DFT results

When CFN (I4mm) (at 4 GPa) is calculated with rVV10, the calculated lowest direct band-gap energy E_dir is 5.989 eV.